Task: estimate the r2SCAN0 result for chalcopyrite AgGaSe2.
Answer: cell volume (16 atoms) 394.6 Å³ and volume per atom 24.66 Å³

Q: What does r2SCAN+U give for Ag2MnTeO6 (#163)?
A: The cell volume is 254.6 Å³ and the number of atoms in the cell is 20.